Simulation summary

BaGa$_{2}$GeTe$_{5}$ (space group #139) | r2SCAN meta-GGA | net moment: 0.00 μB per atom
Al$_{0.8125}$Ga$_{0.1875}$As$_{0.9375}$P$_{0.0625}$/InAlP (56.25% In) interface on a (001) GaAs substrate | HSE06 with spin–orbit coupling | electron barrier from the first layer into the second: 0.004 eV | hole barrier from the first layer into the second: 0.214 eV | calculated first layer's gap: 1.984 eV | calculated second layer's gap: 2.203 eV
GdVO3 (space group Pc) | r2SCAN+U | field gradient Vzz (Gd): 14.4 ×10²¹ V/m² | field gradient's asymmetry (Gd): 0.24 | quadrupole coupling size (Gd): 442 MHz | highest NQR line (Gd): 223 MHz | field gradient Vzz (V): -8.12 ×10²¹ V/m² | field gradient's asymmetry (V): 0.07
(001)-oriented As$_{32}$Cd$_{7}$Ge$_{8}$HfIn$_{16}$ surface (space group #121) | r2SCAN+rVV10 | surface energy: 0.81 J/m²